Computed values

Within r2SCAN meta-GGA, ScMoSi (Pnma) is found to have a cell volume V (12 atoms) of 202.4 Å³ and a volume per atom of 16.87 Å³.
ordered Cd₀.₂Hg₀.₄Zn₀.₄Te (R3m) was studied in r2SCAN+D3(BJ), where its unit cell volume (hexagonal axes, 30 atoms) equals 959.5 Å³.
Zn₂SnS₄ (I4̄2m) was studied in r2SCAN meta-GGA, where its unit-cell volume (14 atoms) equals 315.6 Å³ and its volume per atom equals 22.54 Å³.
Within r2SCAN meta-GGA, Pd₅Ag₄ (I4/m) is found to have a cell volume V (Z = 2) of 288.3 Å³ and a volume per atom of 16.02 Å³.